Computed values

monoclinic K₂ThSeS₂ [C2/m, #12], vacant Th site (Va_Th), at the defect's most favorable μ limit; r²SCAN+rVV10 with HSE06 band edges (remark: further charges may be stable); formation energy at the VBM for charge state -3 8.91 eV; formation energy at the VBM for charge state -4 11.19 eV